Simulation summary

| compound | symmetry | case | theory | E_bind (single N interstitial) [eV] | relaxation volume of one N interstitial [Å3] | change in total cell magnetisation on addition of one nitrogen atom [μB] |
|---|---|---|---|---|---|---|
| Nb₃Al₂C | #213 | point defect Nᵢ | DFT (r2SCAN) | -0.60 | 6.9 | 0.00 |